Calculated properties

Crystal, Space group, System, Theory, Remark, Result
CsC2N7O6, P-1, -, DFT-HSE06, -, calculated min. direct gap 3.87 eV; bandgap calculated with spin–orbit coupling (SOC) 3.87 eV
rhombohedral NbBi2TlO6, R3, -, DFT-r2SCAN, -, 6p orbital population per Bi atom (occupied states) 1.3; DOS-weighted average of E − E_VBM over occupied Bi 6p states -3.39 eV; 4d orbital population per Nb atom (occupied states) 2.5; DOS-weighted average of E − E_VBM over occupied Nb 4d states -3.66 eV; 2p orbital population per O atom (occupied states) 4.9; DOS-weighted average of E − E_VBM over occupied O 2p states -2.24 eV
cubic NiPtC6N6, Fm-3m, temperature: 300 K, DFT-r2SCAN, -, frequency below which phonons contribute 50% of κL 62 1/cm; frequency below which phonons contribute 90% of κL 162 1/cm
Ba2Zr7O16, R-3, -, DFT-r2SCAN, -, modulus of rigidity (G) 86.3 GPa; Young's modulus E 224 GPa; Poisson's ratio ν 0.30; density ρ 5.89 g/cc; B 186 GPa; A^U 0.19
RhAs2, P21/c, at 600 K, DFT-r2SCAN, -, "single-grain lattice thermal conductivity κl (a axis, 100 nm grain) 8.0 W/m·K; grain-interior phonon thermal conductivity parallel to b at 100 nm grain size 9.4 W/m·K; c-axis lattice thermal conductivity of a single 100 nm grain 8.7 W/m·K"
a-HfO2/Lu3Au interface, -, -, DFT-r2SCAN, a learned potential made the glass; this method failed a lab check: effective work function on HfO₂, effective workfunction Φ_eff 3.320 eV
tetragonal CuFe2Y5, I4/mcm, -, DFT-r2SCAN, -, EFG tensor eigenvalue Vzz for Fe 2.59 ×10²¹ V/m²; EFG asymmetry parameter η at the Fe site 0.51; EFG tensor eigenvalue Vzz for Cu -0.07 ×10²¹ V/m²; EFG asymmetry parameter η at the Cu site 0.00; abs(CQ) for Cu 0.383 MHz; highest-frequency Cu NQR line 0.192 MHz
rhombohedral Al10MgO16, R3m, -, DFT-r2SCAN, -, modulus of rigidity (G) 113 GPa; Young's modulus E 287 GPa; Poisson's ratio ν 0.27; density ρ 3.64 g/cc; B 207 GPa; A^U 0.93
Ag2GaAlS4, I-4, -, GW (G0W0@r²SCAN), -, calculated energy band gap 2.91 eV
hexagonal Cu3Pd2Sr, P6/mmm, "(10-10) surface, top layer half a layer of SrCu, then Pd", DFT-r2SCAN, -, "shift of the outer Cu atoms toward the vacuum, relative to the slab midplane -0.27 angstrom; shift of the outer Sr atoms toward the vacuum, relative to the slab midplane -0.14 angstrom"
tetragonal InGaP2(100) [zincblende (110)]/rock-salt MgO(100) junction, -, -, r²SCAN+rVV10, -, work of separation (WoS) 0.44 J/m²; smallest cross-interface atomic separation 2.32 angstrom; interface dipole Δ 1.15 eV
alpha-quartz SiO2, P3221, Mg on Si's site next to S on O's site, DFT-r2SCAN, the host may rearrange around Mg_Si(0), "pair binding energy ((Mg_{Si}-S_{O})[0] formed from Mg_{Si}[0] + S_{O}[0], positive if bound) 3.61 eV"
orthorhombic GaZnCuTi, Pmmm, -, PET-OMat-S (machine-learned potential), -, lowest zone-centre optic mode frequency (negative when imaginary) 116.8 1/cm
cubic UCdBa2O6, Fm-3m, electron transport, HSE06 with spin–orbit coupling, "The electrons are so heavy that they may hop rather than move in bands, which the calculation assumes", thermopower S with 1e+18 carriers/cm³ at 300 K -809 μV K⁻¹; thermopower S with 1e+19 carriers/cm³ at 300 K -610 μV K⁻¹; thermopower S with 1e+20 carriers/cm³ at 300 K -411 μV K⁻¹; thermopower S with 1e+21 carriers/cm³ at 300 K -207 μV K⁻¹
"a-Se-Si-Ge (34 at.% Si and 8 at.% Ge, balance Se)", -, -, r²SCAN+rVV10, a learned potential made the glass; this method failed its lab check; its conductivities tend to be low, thermal conductivity at 600 K from Allen-Feldman theory 0.180 W/m·K
monoclinic HgCu2SiTe2Se2, C2, -, r²SCAN+rVV10, -, density ρ 6.44 g/cc; energy above the lowest-energy combination of other phases 31 meV per atom; E_coh 3.25 eV atom⁻¹